Computed values

Calculations on Ag3TeSe3Br [R3m] with DFT-PBEsol yield a volume of the unit cell (hexagonal axes) of 655.8 Å³ and a number of atoms in the cell of 24. With PET-MAD-S 1.6 (machine-learned potential), we obtain for cubic SrSnO₃ [Pm3̄m] a volume of the conventional unit cell of 66.99 Å³ and a number of formula units Z of 1. Calculations on tetragonal Au1 Mo1 Pt2 [P4/mmm] with DFT (r2SCAN) yield a unit cell volume of 63.20 Å³ and a number of formula units Z of 1. Calculations on rhombohedral ordered Mo₀.₅W₁.₅O₃ [R3] with DFT (r2SCAN) yield a cell volume (hexagonal axes) of 318.9 Å³, a number of atoms in the cell of 30 and a volume per atom of 10.63 Å³. With PET-OMat-S (machine-learned potential), we obtain for trigonal S [P3₂21] a cell volume V (3 atoms) of 102.9 Å³. With r2SCAN+rVV10, we obtain for tetragonal At6 Cs2 Pt1 [I4/mmm] a unit cell volume (18 atoms) of 773.6 Å³. With PET-OMat-S (machine-learned potential), we obtain for rhombohedral As2 Hf1 Mg1 [R3̄m] a cell volume V (hexagonal axes, Z = 3) of 250.1 Å³ and a volume per atom of 20.84 Å³. With DFT (r2SCAN), we obtain for trigonal Na1 O6 Sb1 Te1 [P3̄1c] a volume of the unit cell (Z = 2) of 241.7 Å³ and a volume per atom of 13.43 Å³. With DFT-PBEsol, we obtain for rhombohedral Ag1 Br6 K2 Ni1 [R3̄] a cell volume (hexagonal axes, 30 atoms) of 802.3 Å³. With MACE-MPA-0+D3(BJ) (machine-learned potential), we obtain for monoclinic Cd1 I4 V1 [C2/m] a volume of the unit cell (12 atoms) of 406.6 Å³. With PET-OMat-S (machine-learned potential), we obtain for rhombohedral Ga4 In3 Sb7 [R3m] a volume of the conventional unit cell (hexagonal axes) of 1379 Å³ and a number of formula units Z of 3. With r2SCAN+rVV10, we obtain for monoclinic K2 Mn1 Te4 U1 [P2/m] a unit cell volume of 269.6 Å³ and a number of formula units Z of 1. With CHGNet 0.3.0 (machine-learned potential), we obtain for hcp Re [P6₃/mmc] a cell volume of 30.14 Å³, a number of atoms in the cell of 2 and a volume per atom of 15.07 Å³. With SevenNet-l3i5 (machine-learned potential), we obtain for trigonal Ag3 Cs1 O2 [P3̄m1] a unit cell volume of 157.0 Å³ and a number of atoms in the cell of 6. Calculations on cubic As3 In4 Sb1 [P4̄3m] with PET-OMat-S+D3(BJ) (machine-learned potential) yield a volume of the conventional unit cell of 241.5 Å³, a number of formula units Z of 1 and a volume per atom of 30.19 Å³. Calculations on hexagonal Al1 Au1 Ge2 V4 [P6̄m2] with OFR2 yield a unit cell volume of 115.1 Å³ and a number of formula units Z of 1.